mBEEF gives Ni<sub>2</sub>Sc<sub>2</sub>GeSi (space group P-6m2) (on the lattice of Nd2Ni2GeSi) a density of states within about 0.2 eV of the Fermi level of 0.959 states/eV per atom.
DFT (PBEsol) gives TiVGe (space group I4/mmm) (+6.75% shear strain between [100] and [001]) a density of states within about 0.2 eV of the Fermi level of 0.599 states/eV per atom, an energy relative to the unstrained cell of 17.43 meV/atom and a shear stress of 5.588 GPa.
HSE12 predicts that Ti<sub>2</sub>Zr<sub>2</sub>N<sub>3</sub> (space group C2/m) has a density of states within about 0.2 eV of the Fermi level of 0.335 states/eV per atom.
DFT (PBEsol) predicts that AlGa<sub>2</sub>MgCa (space group I-4m2) has a density of states within about 0.2 eV of the Fermi level of 0.247 states/eV per atom, a shear modulus (Hill average) of 42.88 GPa, a Young's modulus (Hill average) of 102.8 GPa, an elastic constant C11 of 104.1 GPa, an elastic constant C12 of 35.31 GPa and an elastic constant C13 of 24.99 GPa.
WC gives the (101) surface plane of Ga<sub>4</sub>V<sub>2</sub>Sc (space group I4/mmm) (4.0 Å film) a density of states within about 0.2 eV of the Fermi level of 0.984 states/eV per atom.
hybrid DFT (HSE06) gives GaV<sub>4</sub>ZnC<sub>2</sub> (space group P-6m2) (on the lattice of MgV4GaC2) a density of states within about 0.2 eV of the Fermi level of 0.356 states/eV per atom.
DFT (PBEsol) gives FeW<sub>2</sub>B<sub>2</sub> (space group Immm) a density of states within about 0.2 eV of the Fermi level of 0.537 states/eV per atom, a shear modulus (Hill average) of 214.8 GPa, a Young's modulus (Hill average) of 538.3 GPa, a Poisson's ratio (Hill average) of 0.253, a longitudinal speed of sound in a polycrystal of 6.675 km/s and a transverse speed of sound in a polycrystal of 3.837 km/s.
DFT (r2SCAN) predicts that the (110) surface plane of Al<sub>5</sub>Ni<sub>4</sub>Ta (space group P4/mmm) (4.0 Å film) (remark: doubtful) has a density of states within about 0.2 eV of the Fermi level of 0.540 states/eV per atom.
DFT (LDA) gives Pt<sub>3</sub>Ag<sub>2</sub>IrMo<sub>2</sub> (space group Pmm2) (-2% uniaxial strain along [001]) a density of states within about 0.2 eV of the Fermi level of 0.931 states/eV per atom.
DFT (PBEsol) gives RuB (space group P-6m2) (-2% biaxial strain in the (10-10) plane) a density of states within about 0.2 eV of the Fermi level of 0.290 states/eV per atom, a mean Fermi velocity of 6.505 10⁵ m/s, an energy relative to the unstrained cell of 18.62 meV/atom and a mean in-plane stress, positive in tension of -15.34 GPa.
DFT (r2SCAN) gives ZnLa<sub>2</sub>Ca (space group P4/mmm) (-0.8% biaxial strain in the (100) plane) a density of states within about 0.2 eV of the Fermi level of 1.062 states/eV per atom, a mean Fermi velocity of 2.551 10⁵ m/s, an energy relative to the unstrained cell of 0.466 meV/atom and a mean in-plane stress, positive in tension of -0.305 GPa.
DFT (LDA) gives ZnPdLa<sub>2</sub>As<sub>2</sub>O<sub>2</sub> (space group P-4m2) (-0.8% uniaxial strain along [100]) a density of states within about 0.2 eV of the Fermi level of 0.460 states/eV per atom.